rhombohedral GaMgNiSr [R3m], Zr_Sr, 1/8 substitution; GAM (remark: doubtful: it includes the strain energy of another functional's geometry); ΔE_sub: 0.56 eV
rhombohedral LaMg9Y2 [R-3m], Ba_La, 1/4 substitution; r²SCAN; ΔE_sub: 0.20 eV
tetragonal AlCoPtTi [I-4m2], vanadium substitutional on titanium, 1/8 substitution; PET-OMat-S (machine-learned potential); ΔE_sub: 1.05 eV
trigonal As3Ga2In4N3 [P3m1], Mg_In (site 4 of 4), 1/16 substitution; DFT-LDA (remark: doubtful: it includes the strain energy of another functional's geometry); ΔE_sub: -1.35 eV
tetragonal Al2Cu2IrPtTi2 [P-4m2], Si_Al, 1/8 substitution; HSE; ΔE_sub: 0.35 eV
hexagonal Nb3S4 [P63/m], Ti_Nb, 1/12 substitution; r²SCAN; ΔE_sub: -0.70 eV
rhombohedral Ge11Sn [R3], Sb_Sn, 1/4 substitution; GGA-PBEsol (remark: doubtful); ΔE_sub: 0.48 eV
hexagonal Bi2FeGd6 [P-62m], Sn_Bi, 1/6 substitution; GGA-PBEsol (remark: doubtful); ΔE_sub: 0.16 eV
orthorhombic Ca2Cu3MgSn4 [C222], Ni_Cu (8-fold site), 1/9 substitution; HSE; ΔE_sub: 0.13 eV
monoclinic HfS4Sn [C2/m], Sb_Sn, 1/6 substitution; r2SCAN+D3(BJ)-ATM; ΔE_sub: 0.79 eV
tetragonal BCuS2 [I-42d], Rh_Cu, 1/8 substitution; PET-OMat-S (machine-learned potential); ΔE_sub: 1.42 eV
tetragonal CuSe4Ta4Te4 [I-4m2], Ru_Ta, 1/8 substitution; HSE (remark: doubtful: the cell isn't fully relaxed); ΔE_sub: 0.24 eV
Zr2SnS6 [P-3m1], Te substituting for S (site 3 of 3), 1 in 24; rVV10; ΔE_sub: 1.41 eV
D03 Fe3Ga, Ni_Fe (next to 8 Fe), 1/24 substitution; BEEF-vdW (remark: doubtful: it includes the strain energy of another functional's geometry); ΔE_sub: 0.28 eV
tetragonal CCoY [P42/mmc], B_C, 1/8 substitution; HSE (remark: doubtful: it includes the strain energy of another functional's geometry); ΔE_sub: 0.67 eV
cubic ordered RbMg0.5Cd0.5F3 [Fm-3m], Cu_Cd, 1/4 substitution; r2SCAN+D4; ΔE_sub: 2.30 eV
tetragonal Cu9PdRh2 [P4/mmm], Au_Cu (site 3 of 4), 1/36 substitution; PET-OMat-S (machine-learned potential); ΔE_sub: 0.16 eV
B2 CoTi, Li_Ti, 1/16 substitution; r²SCAN; ΔE_sub: 1.23 eV
Mo2V2STe7 [P3m1], In substituting for V (6-fold site), 1 in 6; rVV10; ΔE_sub: 2.04 eV
tetragonal LaScZn2 [P4/mmm], Ca_La, 1/8 substitution; GGA-PBEsol; ΔE_sub: 0.12 eV
orthorhombic NO2TiY [I212121], C_N, 1/8 substitution; PET-OMat-S (machine-learned potential); ΔE_sub: 3.77 eV
CaTi2O4-type magnesium aluminum oxide, Au_Mg, 1/10 substitution; HSE (remark: doubtful: it includes the strain energy of another functional's geometry); ΔE_sub: 8.50 eV
orthorhombic AlLaO6Y2 [Pmn21], Sc_La, 1/4 substitution; r²SCAN; ΔE_sub: -0.57 eV
monoclinic MoTa5 [C2/m], Hf_Ta (site 3 of 3), 1/20 substitution; HSE; ΔE_sub: 0.49 eV
spinel MgV2O4 [Fd-3m], Cr substituting for Mg, 1 in 4; r²SCAN (remark: not the ground state; doubtful: the cells may differ in a second way, such as a distortion that only some of them made, so their differences needn't come from the stated change); ΔE_sub: 2.64 eV
trigonal C4SiTa2Zr [P3m1], Y_Zr, 1/4 substitution; r²SCAN; ΔE_sub: 0.68 eV
AgHg2BSe4 [I-4], Mg substituting for Ag, 1 in 4; HSE (remark: doubtful: it includes the strain energy of another functional's geometry); ΔE_sub: -1.28 eV
orthorhombic ordered Cd0.625Hg0.375Se0.25Te0.75 [Pmm2], P_Te (site 2 of 4), 1/12 substitution; r2SCAN+D4 (remark: doubtful: it includes the strain energy of another functional's geometry); ΔE_sub: 1.42 eV
rhombohedral KHS (potassium bisulfide) [R3m], Na_K, 1/12 substitution; MACE-MPA-0 (machine-learned potential); ΔE_sub: 0.51 eV
orthorhombic CuS4SbSn [Imma], Pb_Sn, 1/4 substitution; GGA-PBEsol; ΔE_sub: 0.61 eV
Ni9Zn2Sb [P4/mmm], As substituting for Sb, 1 in 4; MACE-MPA-0 (machine-learned potential); ΔE_sub: -0.10 eV
Y2NiGe6 [Pm], Zr substituting for Y (10-fold site), 1 in 8; r²SCAN; ΔE_sub: 0.64 eV